[r²SCAN] Cu2Pt8Ti (No. 12): colour CIELAB (L*) = 87, colour CIELAB (a*) = -1, colour CIELAB (b*) = 4, colour CIELAB (C*) = 4
[r²SCAN] SnAl4Ag3La2 (No. 115): interband ε2 (3 eV) = 13, interband ε2 (5 eV) = 7.1
[r²SCAN] Ga2Ta4C (No. 55): colour CIELAB (L*) = 76, colour CIELAB (a*) = 1, colour CIELAB (b*) = 1, colour CIELAB (C*) = 1
[r²SCAN with HSE06 band edges] ScInB2O6 (No. 148), substitutional beryllium on the boron site (BeB), in the growth that favours it most (remark: further charges may be stable): formation energy with Fermi level at valence band top (charge +1) = 2.64 eV, formation energy with Fermi level at valence band top (charge 0) = 2.20 eV, formation energy with Fermi level at valence band top (charge -1) = 3.66 eV
[r²SCAN] Rh2SrO4 (No. 62): electron density of states mass = 1.1 m_e, effective density of conduction states at 300 K = 2.9e+19 per cm³, distance to the next conduction band = 0.39 eV, hole mass = 5.8 m_e, hole density of states mass = 8.7 m_e, effective density of valence states at 300 K = 6.4e+20 per cm³
[r²SCAN+rVV10] HgIn4As4Se (R3m), at 600 K: lattice thermal conductivity = 1.2 W/(m K), isotopically pure lattice thermal conductivity = 1.2 W/(m K), lattice thermal conductivity in 100 nm grains = 1.0 W/(m K), lattice thermal diffusivity = 0.82 mm²/s, isochoric heat capacity = 1.45 MJ/(m³ K), heat capacity weighted anharmonic linewidth percent of frequency = 6.3
[r²SCAN] AlRuSr2O6 (No. 225), substitutional lanthanum on the strontium site (LaSr), 1 in 8 (remark: not the ground state; doubtful: two programs disagree under PBEsol): net spin moment of the cell = 11 μB
[r²SCAN+rVV10] Nb2Te3 (No. 12), at 300 K: median speed (heat carriers along the best direction) = 1.6 km/s, median lifetime (heat carriers along the best direction) = 7.9 ps
[HSE06] Be2LiNa2F7 (101) surface (No. 113), outermost layer F (out of 3 F), subsurface Na, 2 F (out of 3 F) and Be, from the bulk band edges: surface ionization energy = 10.22 eV
[PBEsol] MnPd2Co (I4/mmm): magnetic moment = 1.53 μB per atom
[r²SCAN] CoSrN (No. 131): computed band gap = 0.00 eV
[HSE06] La4N2S3 (Pnnm), (010) surface, ending in S over La, from the bulk band edges: surface electron affinity = 2.98 eV